At the r2SCAN meta-GGA level, Lu(SeO3)F (P21/c, no. 14) shows a hole mass (at 17° from the normal to the ab plane) of 1.4 m_e, a hole mass (along b) of 8.4 m_e and a hole mass (at 17° from a) of 9.4 m_e.
According to r2SCAN+rVV10, ordered RbSnSb0.5P0.5 (P3m1, no. 156) has a hole mass (in the ab plane) of 0.40 m_e and a hole mass (along c) of 0.89 m_e.
According to r2SCAN meta-GGA, PaIrS4 (Cccm) has a hole mass (along c) of 0.65 m_e, a hole mass (along a) of 0.86 m_e and a hole mass (along b) of 4.4 m_e.
At the r2SCAN meta-GGA level, Ba2ThP2N6 (R-3m) shows a hole mass (in the ab plane) of 0.68 m_e and a hole mass (along c) of 3.1 m_e.
At the r2SCAN meta-GGA level, Zn(HSO4)2 (P21/c) shows a hole mass (along b) of 2.6 m_e, a hole mass (at 15° from a) of 2.6 m_e and a hole mass (at 15° from the normal to the ab plane) of 6.2 m_e.
At the r2SCAN meta-GGA level, LaSnF7 (P21, no. 4) shows a hole mass (along b) of 7.5 m_e.
At the r2SCAN+rVV10 level, Rb4GaCl5 (I4) shows a hole mass (in the ab plane) of 27 m_e and a hole mass (along c) of 0.72 m_e.
According to r2SCAN meta-GGA, RbLu(SeO4)2 (C2/m) has a hole mass (at 7° from [10−1]) of 4.3 m_e, a hole mass (along b) of 6.6 m_e and a hole mass (at 4° from [101]) of 17 m_e.
At the r2SCAN+rVV10 level, C14H38N8NiO12 (P-1, no. 2) shows a hole mass (along a) of 6.4 m_e.
According to r2SCAN+rVV10, TlInPo2 (I4/mcm, no. 140) has a hole mass (in the ab plane) of 0.27 m_e and a hole mass (along c) of 1.2 m_e.
At the r2SCAN+rVV10 level, Na2SmYTe4 (P2/m, no. 10) shows a hole mass (along a) of 0.39 m_e, a hole mass (along b) of 0.40 m_e and a hole mass (normal to the ab plane) of 2.2 m_e.
According to r2SCAN meta-GGA, HfTiSnO6 (P42nm, no. 102) has a hole mass (in the ab plane) of 1.8 m_e and a hole mass (along c) of 2.1 m_e.
According to r2SCAN+rVV10, beryllium selenide (P4/nmm, no. 129) has a hole mass (in the ab plane) of 0.51 m_e and a hole mass (along c) of 1.7 m_e.
At the r2SCAN+rVV10 level, KTlSiS3 (C2/m, no. 12) shows a hole mass (along b) of 0.46 m_e, a hole mass (at 6° from [10−1]) of 2.3 m_e and a hole mass (at 15° from [101]) of 2.8 m_e.
At the r2SCAN meta-GGA level, SrZn(CN2)2 (Cmcm, no. 63) shows a hole mass (along c) of 0.93 m_e, a hole mass (along b) of 1.9 m_e and a hole mass (along a) of 8.0 m_e.
According to r2SCAN+rVV10, C7H7NO4 (Pna21, no. 33) has a hole mass (along c) of 4.7 m_e and a hole mass (along b) of 8.5 m_e.
According to r2SCAN+U, TmNi2SbO6 (R3) has a hole mass (in the ab plane) of 7.9 m_e and a hole mass (along c) of 5.4 m_e.
At the r2SCAN+rVV10 level, RbCd4AsP2 (R-3m, no. 166) shows a hole mass (in the ab plane) of 0.36 m_e and a hole mass (along c) of 2.4 m_e.
According to r2SCAN+U+rVV10, CoOs2F12 (P-1, no. 2) has a hole mass (at 7° from a) of 7.3 m_e and a hole mass (at 19° from the normal to the ac plane) of 28 m_e.
At the r2SCAN+rVV10 level, Pb2TeI2 (P-3m1) shows a hole mass (in the ab plane) of 0.43 m_e and a hole mass (along c) of 0.97 m_e.
According to r2SCAN meta-GGA, LaTiS3 (Pnma) has a hole mass (along a) of 6.5 m_e, a hole mass (along b) of 6.7 m_e and a hole mass (along c) of 20 m_e.
According to r2SCAN+U, Fe2Ge3O8 (C2/m, no. 12) has a hole mass (along b) of 4.8 m_e.
At the r2SCAN meta-GGA level, RbSnH3 (Pnma, no. 62) shows a hole mass (along c) of 0.96 m_e, a hole mass (along b) of 2.6 m_e and a hole mass (along a) of 12 m_e.
At the r2SCAN+rVV10 level, Cs2ReI4Br2 (C2/m) shows a hole mass (along b) of 0.64 m_e, a hole mass (at 26° from [101]) of 1.1 m_e and a hole mass (at 12° from [10−1]) of 26 m_e.